{"formula": "LiYSeTe", "sg": "P3m1, no. 156", "xc": "MVS", "direction-averaged hole mass m_h (harmonic mean) [m₀]": 0.426}
{"formula": "tetragonal LaVO₄", "case": "Si_V center", "xc": "r²SCAN with HSE06 band edges", "remark": "further charges may be stable", "emission bandwidth at 300 K for electron capture by a center of charge 0 [eV]": 0.69}
{"formula": "vanadium sulfide (V₉S₈)", "sg": "P1, no. 1", "case": "(001) face, terminated by V₂S₂ over S, from the bulk band edges", "xc": "HSE06", "surface ionization energy [eV]": 4.61}
{"formula": "ordered Bi₂Se₀.₅S₂.₅", "sg": "C2/m, no. 12", "case": "Liᵢ center", "xc": "a hydrogen-like model (on r²SCAN+rVV10's band mass)", "remark": "a hydrogen-like estimate", "donor ionisation energy (E_C − E_D) [eV]": 0.00, "deepest defect level measured from the nearest band edge [eV]": 0.00}
{"formula": "gold fluoride (AuF₂)", "sg": "Cmce, no. 64", "case": "+1% uniaxial strain along [001]", "xc": "HSE06+D3(BJ)", "lowest optical-branch frequency at the BZ center (negative for an imaginary mode) [cm⁻¹]": -404.2}
{"formula": "intermetallic MoPt", "sg": "Pmma, no. 51", "xc": "r2SCAN", "remark": "metallic, and in good metals electrons carry most of the heat", "electronic part of the thermal conductivity at 300 K derived from the electrical resistivity via the W–F law [W/m-K]": 41, "K/μ": 1.98, "longitudinal sound velocity [km/s]": 5.57, "transverse wave speed c_T [km/s]": 3.06, "Debye sound velocity v_D [km/s]": 3.41, "θ_Debye [K]": 411, "minimal lattice thermal conductivity (k_min) [W/m-K]": 1.1}
{"formula": "Ca2WN3", "sg": "P-1", "case": "at 300 K", "xc": "r2SCAN", "single-grain lattice thermal conductivity κ_l (a axis, 100 nm grain) [W/m-K]": 2.1, "κ_L along b in a single 100 nm grain [W/m-K]": 2.6, "intragrain lattice thermal conductivity along c for a grain size of 100 nm [W/m-K]": 2.4}
{"formula": "AlMoBr7", "sg": "Pc", "xc": "r²SCAN+U+rVV10", "hull distance [meV per atom]": 109, "ρ [g/cc]": 3.76}